DFT results

DFT (r2SCAN) run on MnU2O2Se3 (space group I4/mmm, tetragonal) finished: formation energy per atom = -2.22 eV atom⁻¹